formula & symmetry & theory & remark & result \\
\hline
tetragonal AsIn₄PSb₂ & I4̄ & LDA & - & volume of the conventional unit cell 474.7 Å³; number of formula units Z 2 \\
rhombohedral CoO₃Pd & R3̄ & r2SCAN & - & unit-cell volume (hexagonal axes, Z = 6) 296.2 Å³ \\
orthorhombic SiTe₂ & Ibam & rev-vdW-DF2 & - & cell volume (12 atoms) 409.4 Å³; volume per atom 34.12 Å³ \\
antifluorite Li₂S & - & PBEsol & - & unit cell volume 180.9 Å³; number of formula units Z 4 \\
VW3 & Immm & WC & - & unit cell volume 120.7 Å³; number of formula units Z 2; volume per atom 15.09 Å³ \\
BaSrHf2O6 & P4/mmm & PBE & - & unit cell volume (10 atoms) 145.0 Å³ \\
triclinic Bi₅Rb₄Se₁₀ & P1̄ & r2SCAN+rVV10 & - & unit cell volume 621.1 Å³; number of formula units Z 1; volume per atom 32.69 Å³ \\
orthorhombic AuPb₂Sr & Cmcm & PET-OMAD-S (machine-learned potential) & - & unit cell volume (16 atoms) 478.1 Å³ \\
trigonal Bi₂Ca₃ & P3̄m1 & PET-OMAD-S (machine-learned potential) & - & cell volume V (Z = 1) 168.9 Å³ \\
AuCu3-type GdSn₃ & - & PBEsol & not the ground state & volume of the unit cell 100.3 Å³; number of atoms in the cell 4 \\
rhombohedral GeH₆Zn & R3̄ & SevenNet-l3i5 (machine-learned potential) & - & cell volume V (hexagonal axes) 247.4 Å³; number of formula units Z 3 \\
HfWTi3C5 & R3m & MS0 & - & unit-cell volume (hexagonal axes) 318.2 Å³; number of atoms in the cell 30 \\
tetragonal HfO₃Pb & P4mm & SevenNet-l3i5 (machine-learned potential) & - & unit cell volume (5 atoms) 72.62 Å³ \\
U2O2Cl5 & Cmmm & rMS-RPBEl & - & unit-cell volume (Z = 2) 491.7 Å³ \\
Li4CrO5 & C2/c & r2SCAN & - & volume of the conventional unit cell (40 atoms) 376.0 Å³ \\
tetragonal Ag₂GeTe₄Zn & I4̄ & r2SCAN+rVV10 & - & cell volume (16 atoms) 479.5 Å³ \\
tetragonal AlLiO₂ & P4₁2₁2 & SCAN & - & volume of the unit cell (Z = 4) 165.4 Å³ \\
hexagonal CdRb₂Sb₂Zn & P6̄m2 & PBEsol0 & - & unit cell volume (6 atoms) 207.6 Å³ \\
trigonal Cu₂MgPd₃ & P3̄m1 & PBEsol & - & unit-cell volume 81.73 Å³; number of formula units Z 1 \\
dwornikite (NiSO₄·H₂O) & - & HSE06 & - & unit cell volume 349.9 Å³; number of formula units Z 4 \\
orthorhombic CoGeZn & Amm2 & MACE-MPA-0 (machine-learned potential) & - & unit cell volume (Z = 4) 178.3 Å³; volume per atom 14.85 Å³ \\
monoclinic HO₂Y & - & r2SCAN+rVV10 & - & unit cell volume (8 atoms) 87.36 Å³ \\
orthorhombic NbSi₄Ti & F222 & PET-OMAD-S (machine-learned potential) & - & volume of the unit cell 339.1 Å³; number of atoms in the cell 24 \\
orthorhombic Ba₂S₄Zr & Cmce & r2SCAN & - & unit cell volume (28 atoms) 786.8 Å³; volume per atom 28.10 Å³ \\
hexagonal B₂Co₃Zn & P6/mmm & r2SCAN & - & cell volume V (6 atoms) 58.20 Å³; volume per atom 9.700 Å³ \\
monoclinic CInSSc & P2/m & PBEsol & - & conventional cell volume 125.8 Å³; number of formula units Z 2 \\
orthorhombic MnO₄Pt & Fdd2 & r2SCAN+U & - & unit cell volume 480.5 Å³; number of atoms in the cell 48 \\
yellow-phase CsI₃Sn & - & vdW-DF2 & - & cell volume 974.8 Å³; number of atoms in the cell 20 \\
TiNb2B6 & P6/mmm & r2SCAN & - & unit cell volume (9 atoms) 80.91 Å³; volume per atom 8.990 Å³ \\
tetragonal AlCu₄Li₂Si & P4/mmm & r2SCAN & - & volume of the conventional unit cell 95.84 Å³; number of atoms in the cell 8 \\
La4CrGa6Ge6 & Im-3m & PBE & - & volume of the unit cell (Z = 2) 710.9 Å³; volume per atom 20.91 Å³ \\
orthorhombic Ba₃Sn₅ & Cmcm & PET-MAD-S 1.6 (machine-learned potential) & - & unit cell volume (32 atoms) 1137 Å³; volume per atom 35.54 Å³ \\